{"formula": "Ag-Al-Ga compound Ag8Al3Ga3", "sg": "Pm", "case": "42% unlike-species pairs, Pm ordering", "xc": "HSE06", "remark": "doubtful: it includes the strain energy of another functional's geometry", "relative energy vs. the Pm ordering with 67% heteroatomic pairs [meV per atom]": -3.242}